r2SCAN+rVV10 gives C7H7IO (space group Pca21) a distance to the convex hull of 215 meV/atom, an atomization energy per atom of 4.75 eV atom⁻¹, a density of 2.15 g cm⁻³ and a DFT+SOC formation energy of -0.089 eV atom⁻¹.

r²SCAN gives Li3AlGeO5 (space group Pna21) a distance to the convex hull of 0.0 meV/atom, an atomization energy per atom of 5.11 eV atom⁻¹ and a density of 3.22 g cm⁻³.

r2SCAN+U predicts that LiNp2F8 (space group C2/m) has a distance to the convex hull of 73 meV/atom and a density of 6.36 g cm⁻³.

r²SCAN predicts that SrCu2GeS4 (space group P3221) has a distance to the convex hull of 0.0 meV/atom, an atomization energy per atom of 4.10 eV atom⁻¹ and a density of 4.17 g cm⁻³. As measured, SrCu2GeS4 (trigonal) has a density of 4.12 g/cm³ (calculated from X-ray cell).

r2SCAN+rVV10 gives KLiThS3 (space group Cmcm) a distance to the convex hull of 16 meV/atom, an atomization energy per atom of 4.96 eV atom⁻¹, a density of 4.11 g cm⁻³ and a DFT+SOC formation energy of -1.937 eV atom⁻¹.

r²SCAN gives ThPu2O6 (space group P-3m1) a distance to the convex hull of 14 meV/atom, an atomization energy per atom of 7.04 eV atom⁻¹, a density of 11.02 g cm⁻³ and a DFT+SOC formation energy of -3.756 eV atom⁻¹.

r2SCAN+rVV10 predicts that RbBiSnS3 (space group P21/m) has a distance to the convex hull of 34 meV/atom, an atomization energy per atom of 3.44 eV atom⁻¹, a density of 4.81 g cm⁻³ and a DFT+SOC formation energy of -0.702 eV atom⁻¹.

r²SCAN gives Ag2Cr3TaS8 (space group R-3m) a distance to the convex hull of 3 meV/atom, an atomization energy per atom of 4.30 eV atom⁻¹, a density of 4.97 g cm⁻³ and a DFT+SOC formation energy of -0.885 eV atom⁻¹.

r2SCAN+U gives rhabdophane-type cerium phosphate a distance to the convex hull of 30 meV/atom and a density of 4.08 g cm⁻³. Experiment gives it a density of 4.19 g/cm³ (hexagonal).

r2SCAN+U+rVV10 predicts that C10H12Cl6FeO8Ru2 (space group P21/c) has a distance to the convex hull of 113 meV/atom and a density of 2.28 g cm⁻³.

r2SCAN+rVV10 predicts that In2Te5 (diindium pentatelluride) (space group C2/m) has a distance to the convex hull of 0.0 meV/atom, an atomization energy per atom of 2.85 eV atom⁻¹, a density of 5.94 g cm⁻³ and a DFT+SOC formation energy of -0.301 eV atom⁻¹. Measurements on In2Te5 (phase not stated) find a formation enthalpy of -175.3 kJ/mol (298.15 K).

r2SCAN+rVV10 predicts that RbKSnSe3 (space group P-1) has a distance to the convex hull of 2 meV/atom, an atomization energy per atom of 3.28 eV atom⁻¹, a density of 3.90 g cm⁻³ and a DFT+SOC formation energy of -1.055 eV atom⁻¹.